Simulation summary

## InAs [Pa-3]
DFT-PBE results
volume of the unit cell (16 atoms): 428.9 Å³

## SnGeSi4 [Imm2]
GFN1-xTB (tight binding) results
conventional cell volume (Z = 2): 286.2 Å³

## ScIn3O4Cl2Br2 [Fmm2]
rVV10 results
conventional cell volume (48 atoms): 990.6 Å³

## TiV5W4 [P4/mmm]
DFT (r2SCAN) results
conventional cell volume (10 atoms): 146.4 Å³

## Sn6C5Ge [P3m1]
r2SCAN+rVV10 results
volume of the conventional unit cell: 211.8 Å³
number of atoms in the cell: 12

## La6InAgZn4 [I4/mmm]
DFT (r2SCAN) results
unit cell volume (24 atoms): 659.1 Å³
volume per atom: 27.46 Å³

## Ti2Sn [Cmmm]
hybrid DFT (HSE06) results
unit-cell volume: 217.3 Å³
number of formula units Z: 4
volume per atom: 18.11 Å³

## Be2SnSiP4 [I-4]
DFT-PBEsol results
volume of the unit cell: 287.4 Å³
number of formula units Z: 2
volume per atom: 17.96 Å³

## MgAuAl [F-43m]
DFT-PBEsol results
cell volume (12 atoms): 235.7 Å³

## BaNiInO4 [P31c]
r2SCAN+U results
conventional cell volume: 552.7 Å³
number of formula units Z: 6
volume per atom: 13.16 Å³

## SiC [P3m1]
GFN1-xTB (tight binding) results
unit-cell volume (10 atoms): 112.9 Å³
volume per atom: 11.29 Å³

## NiZr2Te4 [Cm]
r2SCAN+rVV10 results
unit cell volume: 365.4 Å³
number of atoms in the cell: 14

## Ag2HgGeS4 [I-42m]
DFT (r2SCAN) results
cell volume: 370.2 Å³
number of atoms in the cell: 16
volume per atom: 23.14 Å³

## ordered SnSi1.5Ge0.5C2 [P3m1]
rev-vdW-DF2 results
unit-cell volume (10 atoms): 146.0 Å³

## Bi4O5S [C2/m]
r2SCAN+rVV10 results
conventional cell volume: 700.8 Å³
number of formula units Z: 4
volume per atom: 17.52 Å³

## Ga2S3 [C2/m]
DFT-PBEsol results
volume of the unit cell (20 atoms): 382.5 Å³

## YGa4BN6 [P3m1]
PET-MAD-S 1.6 (machine-learned potential) results
unit-cell volume: 138.0 Å³
number of atoms in the cell: 12

## MS2-LiB
r2SCAN+rVV10 results
unit cell volume: 88.72 Å³
number of atoms in the cell: 8

## C5FeO5 [C2/c]
PET-OMat-S+D3(BJ) (machine-learned potential) results
unit cell volume: 694.5 Å³
number of formula units Z: 4

## TiNbSn2As2 [P4mm]
DFT (r2SCAN) results
cell volume: 119.5 Å³
number of atoms in the cell: 6
volume per atom: 19.92 Å³

## SrCaNi2Al6 [Amm2]
DFT-PBEsol results
unit cell volume: 375.0 Å³
number of formula units Z: 2

## La3ReO8 [Cmcm]
DFT-PBEsol results
unit-cell volume: 660.4 Å³
number of atoms in the cell: 48

## MoSi2-type Zr2Pd [I4/mmm]
DFT-PBEsol results
remark: doubtful: the cell isn't fully relaxed
unit cell volume: 116.2 Å³
number of atoms in the cell: 6
volume per atom: 19.36 Å³

## CrFe3Se4 [P-43m]
DFT (r2SCAN) results
remark: doubtful
volume of the conventional unit cell (8 atoms): 184.9 Å³